| crystal | symmetry | method | result |
|---|---|---|---|
| zinc beryllium oxide (Zn3BeO4) | I-42m | DFT (r2SCAN) | unit-cell volume (16 atoms) 165.0 Å³ |
| intermetallic MgInZr8Cu2 | I4/mmm | MACE-MPA-0 (machine-learned potential) | unit-cell volume (24 atoms) 505.9 Å³ |